Calculated properties

r2SCAN predicts that HfZr2Pd9 (P4/mmm) has a minimum Hf–Pd interatomic distance of 2.81 angstrom, a closest Pd–Pd contact distance of 2.81 angstrom and a minimum Zr–Pd interatomic distance of 2.82 angstrom.
r2SCAN gives ordered RhSn0.5Si0.5 (Pmmn) a minimum Rh–Si interatomic distance of 2.37 angstrom and a minimum Rh–Sn interatomic distance of 2.76 angstrom.
r²SCAN+rVV10 gives PbSnBr4 (P2/m) a minimum Sn–Br interatomic distance of 3.00 angstrom and a minimum Pb–Br interatomic distance of 3.04 angstrom.
r²SCAN+rVV10 gives CsCeS2 (R-3m) a minimum Ce–S interatomic distance of 2.88 angstrom and a minimum Cs–S interatomic distance of 3.51 angstrom.